Computed values

| Crystal | Space group | System | Theory | Remark | Result |
|---|---|---|---|---|---|
| MgNb2O4 | Pbcm | (110) surface plane, outermost layer Nb2O, subsurface 3 O | r²SCAN | - | outward displacement of the outermost O atoms relative to the slab centre -0.18 Å; outward displacement of the outermost Nb atoms relative to the slab centre 0.05 Å |
| Pb2CdBr6 | P-3 | - | r2SCAN+rVV10 | - | unsigned quadrupole coupling constant (QCC) of Br 56.3 MHz; highest nuclear quadrupole resonance frequency of bromine 29.9 MHz |
| Mg2ZrN2 | P-3m1 | - | r2SCAN+rVV10 | - | ΔHf -1.2 eV atom⁻¹ |
| Ag3P11 | Cm | O on P's site, site 2a at 0.81 0 0.04 | r2SCAN with HSE06 band edges | - | charge-state transition level (+1/-1) referenced to the VBM 0.76 eV; charge-state transition level (+1/-1) under the CBM 0.69 eV |
| Sc3ZrC2Te2 | P3m1 | - | r²SCAN | - | Sc 3d projected DOS at the Fermi level (states/eV per Sc atom) 0.66; Zr 4d projected DOS at the Fermi level (states/eV per Zr atom) 0.98; C 2p projected DOS at the Fermi level (states/eV per C atom) 0.088; Te 5s projected DOS at the Fermi level (states/eV per Te atom) 0.005; Te 5p projected DOS at the Fermi level (states/eV per Te atom) 0.19 |
| Ti5MoRu4 | P4/mmm | - | r²SCAN | metallic, and in good metals electrons carry most of the heat | Pugh's ductility index (B/G) 2.27; longitudinal speed of sound 6.43 km s⁻¹; transverse wave speed cT 3.39 km s⁻¹; mean sound speed 3.79 km s⁻¹; Debye temperature 461 K; minimum lattice thermal conductivity 1.2 W/mK |
| AlW2MoO8 | P2/c | - | r2SCAN+U | - | dE_g/dP -5.9 meV/GPa; calculated derivative of the band gap with respect to ln V 1.26 eV; calculated direct band gap deformation potential ∂Eg,dir/∂ln V 0.45 eV; slope of ln(magnetic moment) vs. ln(volume) 0.43; bulk modulus −V(∂P/∂V) 215 GPa |
| Bi6HfO8(PO4)2 | C2 | Bi_i center | r2SCAN with HSE06 band edges | - | N_unpaired (q = +3) 0.00; N_unpaired (q = +2) 1; N_unpaired (q = +1) 0.00; N_unpaired (q = -1) 0.00 |
| Ag2CdSiTe2Se2 | C2 | Te vacancy | r2SCAN+rVV10 with HSE06 band edges | - | zero-phonon line for electron capture in charge state +2 0.70 eV; lattice reorganization energy λ (e⁻ capture, initial q = +2) 0.42 eV; mean phonon energy Eph for capture of an electron by the +2 charge state 21 meV; Huang–Rhys factor (lower bound) for electron capture in the +2 charge state 19.4; classical nonradiative multiphonon (NMP) barrier for electron capture in charge state +2 0.05 eV |
| BiInSe3 | R3m | - | HSE06 | - | calculated minimum direct energy gap 1.27 eV |
| PbGaPuO5 | C2/c | - | r²SCAN | - | hull distance 82 meV atom⁻¹; cohesive energy (E_coh) 5.15 eV atom⁻¹; theoretical density 8.16 g/cm³; DFT+SOC formation energy -2.260 eV atom⁻¹ |
| ZrTiPd14 | P4/mmm | - | r²SCAN | - | real dielectric function ε1(633 nm) -4.0; imaginary part of the dielectric function at 633 nm 29 |
| laurionite-type Ba(OH)I | - | start: r²SCAN | GW (G₀W₀@r2SCAN) | - | calculated electronic band gap 6.4 eV |
| V6SiC3 | P21/m | - | r2SCAN+DMFT at 600 K with a fixed double counting | - | magnetic-ion share of the DMFT DOS at the gap edge where that share is smaller (0 if gapless or if a wide band sets the gap) 0.00 % |
| AgPb2MnCl8 | P2/m | - | r2SCAN+U+rVV10 | - | electric field gradient Vzz at Ag 3.70 ×10²¹ V/m²; EFG asymmetry (Ag) 0.47; electric field gradient Vzz at Pb 2.32 ×10²¹ V/m²; EFG asymmetry (Pb) 0.06; electric field gradient Vzz at Mn 1.01 ×10²¹ V/m²; EFG asymmetry (Mn) 0.79 |
| ZnO | - | Al_Zn-Ga_Zn | HSE06 | - | pairing energy (energy released on pairing) for Al_Zn⁺¹ + Ga_Zn⁺¹ ⇌ (Al_Zn–Ga_Zn)⁺² -0.59 eV |